Calculated properties

DFT-PBEsol gives Sn2HfO4 (P42/mbc) a minimum optical phonon frequency ω_min at the Γ point (imaginary modes negative) of 42.02 cm-1, an average high-frequency dielectric constant of 5.503, a long-wavelength refractive index n_∞ averaged over polarisation directions of 2.346 and a refractive index difference n_e − n_o of 0.068. EAM (force field) gives beta-nickel monoaluminide (+4.5% shear strain between [110] and [001]) a minimum optical phonon frequency ω_min at the Γ point (imaginary modes negative) of 297.9 cm-1. DFT-HSE06 gives FeAu (P4/nmm) a minimum optical phonon frequency ω_min at the Γ point (imaginary modes negative) of 49.53 cm-1. MACE-MPA-0 (machine-learned potential) predicts that Sr5CaO6 (C2/m) has a minimum optical phonon frequency ω_min at the Γ point (imaginary modes negative) of 105.2 cm-1.